With rev-vdW-DF2, we obtain for AlGa2BSb4 (P3m1) (+2% isotropic strain within the (0001) plane) an electronic DOS in a window of about ±0.2 eV centered on the Fermi energy of 0.060 states/eV per atom, a strain energy per atom of 8.099 meV atom⁻¹ and an average in-plane stress (tensile positive) of 2.235 GPa.